Computed values

## TiCu5 (#216)
linear response in PBEsol results
electron-phonon coupling λ: 0.87

## Hf2Fe12P7 (#174)
r2SCAN meta-GGA results
volume: 11.6 Å³/atom